r²SCAN run on tetragonal SrYAlTiO6 [P42/n, tetragonal] finished: net magnetic moment = 0.00 μB per formula unit
r2SCAN+rVV10 run on rhombohedral PbPtCl6 [R-3m, rhombohedral] finished: total magnetic moment = 0.00 μB per formula unit
r²SCAN run on tetragonal Ti2GeH [I4/mcm, tetragonal] finished: net moment = 0.00 μB/formula unit
r²SCAN run on cubic LuCoRuSn [F-43m, cubic] finished: magnetic moment = 0.00 μB per formula unit
HSE06 run on orthorhombic Cu3PSe2S2 [Pmn21, orthorhombic] finished: magnetic moment = 0.00 μB per formula unit
r²SCAN run on triclinic Ca2Ti5O12 [P-1, triclinic] finished: net moment per formula unit = 0.00 μB
r²SCAN run on monoclinic Li4Sr3Ge2N6 [C2/m, monoclinic] finished: total magnetic moment = 0.00 μB per formula unit
r2SCAN+rVV10 run on cubic BaSrInSbO6 [F-43m, cubic] finished: total spin moment = 0.00 μB per formula unit
r²SCAN run on antiperovskite Mn3NiN [Pm-3m] finished: total spin moment = 0.00 μB per formula unit
PBEsol run on monoclinic LiAs5O12 [P21/m, monoclinic] finished: total magnetic moment = 0.00 μB per formula unit
r²SCAN run on monoclinic Na6Mn2O7 [Pc, monoclinic] (remark: another spin order may be lower) finished: total magnetization per formula unit = 6.0 μ_B
r²SCAN run on monoclinic SrZr2VN5 [P21/m, monoclinic] (remark: the magnetic order is undecided) finished: magnetic moment per formula unit = 0.00 μB
HSEsol run on NaAlPoTe [I212121] finished: total spin moment = 0.00 μB per formula unit
r²SCAN run on rhombohedral Al3O3N [R-3m, rhombohedral] finished: total spin moment = 0.00 μB/formula unit
PBEsol run on cubic PdCuZn2 [Fm-3m, cubic] finished: total magnetic moment = 0.00 μB per formula unit
HSE06 run on cubic EuPd5 [F-43m, cubic] (remark: another spin order may be lower) finished: net moment per formula unit = 6.22 μB
PBEsol run on double perovskite Ba2CuOsO6 finished: total spin moment = 1.59 μB/formula unit
r²SCAN run on orthorhombic In2AlN3 [Cmc21, orthorhombic] finished: magnetic moment = 0.00 μB/formula unit
AM05 run on B2 FeRh finished: magnetic moment = 4.21 μB/formula unit
PBE+U run on Pb3VO4F3 [R3] finished: net magnetic moment = 0.00 μB per formula unit
r2SCAN+rVV10 run on tetragonal Ba2CaO2I2 [I4/mmm, tetragonal] finished: magnetic moment = 0.00 μB per formula unit
r²SCAN run on orthorhombic AlAsO4 [Cmcm, orthorhombic] finished: magnetic moment = 0.00 μB/formula unit
r²SCAN run on Ti4NiSi4 [Pnma] finished: total magnetic moment = 0.00 μB/formula unit
r²SCAN run on hexagonal Sr4Mn3F14 [P-62m, hexagonal] (remark: another spin order may be lower) finished: total magnetization per formula unit = 5.00 μ_B
r2SCAN+rVV10 run on rhombohedral Ni3TeO6 [R3, rhombohedral] (remark: in its own antiferromagnetic order) finished: total magnetic moment = 0.00 μB per formula unit
PBE run on monoclinic Rb2MoO4 finished: total magnetic moment = 0.00 μB/formula unit
r²SCAN run on trigonal LiLaCdAs2 [P3m1, trigonal] finished: total magnetic moment per formula unit = 0.00 μB
r²SCAN run on orthorhombic Pr2Co2GaC [Immm, orthorhombic] (remark: 4f moments left out) finished: total magnetization per formula unit = 0.00 μ_B
r2SCAN+rVV10 run on monoclinic Ir(SO4)2 [C2/m, monoclinic] finished: total magnetic moment = 0.00 μB/formula unit
r2SCAN+rVV10 run on orthorhombic NaB3H8 [Pmmn, orthorhombic] finished: magnetic moment = 0.00 μB/formula unit
r2SCAN+rVV10 run on rhombohedral Y8HfN8F2 [R-3m, rhombohedral] finished: net magnetic moment = 0.00 μB/formula unit
r²SCAN run on ScPdB [Cmcm] finished: total magnetization per formula unit = 0.00 μ_B